Compound & Space group & System & Method & Result \\
\hline
Ba1 Ga1 (100) & I4/mmm & t$_{film}$ = 7.3 Å & DFT-PBEsol & density of states within about 0.2 eV of the Fermi energy 0.954 states/eV per atom \\
Mo1 Si1 & P2$_1$3 & - & DFT-PBEsol & density of states within about 0.2 eV of the Fermi energy 0.668 states/eV per atom \\
Ge1 W1 Zr1 & P4/nmm & - & MS2 & density of states within about 0.2 eV of the Fermi energy 0.653 states/eV per atom \\
Mo2 N1 W1 & P6$_3$/mmc & - & AM05 & density of states within about 0.2 eV of the Fermi energy 0.681 states/eV per atom \\
Ga1 Mg1 Sn1 Y1 & Pmmm & - & DFT (LDA) & density of states within about 0.2 eV of the Fermi energy 0.418 states/eV per atom; mean Fermi speed 6.747 10⁵ m/s \\
S1 Ti2 & P6$_3$/mmc & - & DFT-r2SCAN & density of states within about 0.2 eV of the Fermi energy 0.709 states/eV per atom; G$_H$ 71.47 GPa; Hill Young's modulus E$_H$ 181.9 GPa; elastic modulus C$_{11}$ 191.1 GPa; elastic modulus C$_{12}$ 96.24 GPa; elastic modulus C$_{13}$ 87.28 GPa \\
Mg6SnAl & P4/mmm & on the lattice of Mg6GaAl & DFT-PBEsol & density of states within about 0.2 eV of the Fermi energy 0.413 states/eV per atom; G$_H$ 26.76 GPa; Hill Young's modulus E$_H$ 69.32 GPa; elastic modulus C$_{11}$ 92.14 GPa; elastic modulus C$_{12}$ 37.73 GPa; elastic modulus C$_{13}$ 38.24 GPa \\
Cu1 Ru4 & Immm & (001)-plane biaxial strain: +2.4% & DFT-PBEsol & density of states within about 0.2 eV of the Fermi energy 1.112 states/eV per atom; E$_{strain}$ 26.29 meV atom⁻¹; average in-plane normal stress (+ tensile, − compressive) 12.70 GPa \\
C4 Si1 Ta1 Zr2 & P3m1 & (11-20)-plane biaxial strain: +3% & rev-vdW-DF2 & density of states within about 0.2 eV of the Fermi energy 0.402 states/eV per atom \\
Mo2 Ni1 Si2 & C2/m & +1% strain applied along the [001] axis & DFT-PBEsol & density of states within about 0.2 eV of the Fermi energy 0.532 states/eV per atom; E$_{strain}$ 0.315 meV atom⁻¹; uniaxial normal stress (compression negative) 1.319 GPa \\
Sb1 Y2 & P4/nmm & - & DFT (LDA) & density of states within about 0.2 eV of the Fermi energy 0.789 states/eV per atom \\
Mn1 Ni6 Rh2 & C2/m & - & HISS & density of states within about 0.2 eV of the Fermi energy 0.311 states/eV per atom; spin polarisation near the Fermi level -37.76 %; highest spin moment of any atom 4.043 Bohr magnetons \\